PBEsol+DMFT at 600 K with a fixed double counting run on orthorhombic CoTe2 in Pnnm finished: magnetic-ion contribution to the states at the poorer edge of the DMFT gap (0 if there is no gap or a wide band sets it) = 0.0 %, mean long-time local moment on cobalt in dynamical mean-field theory = 0.5 μB
PBE+D3 run on bismuth(III) telluride in R-3m, two-dimensional crystal, 1L finished: energy of cleavage = 0.35 J m⁻²
GGA-PBE run on rock-salt calcium telluride, at a pressure of 1.5 GPa finished: conduction-band effective mass = 0.33 m_e
r²SCAN+rVV10 run on Cs2ZnCl2F2 in Pnma finished: density = 3.88 g cm⁻³, E_coh per atom = 3.51 eV atom⁻¹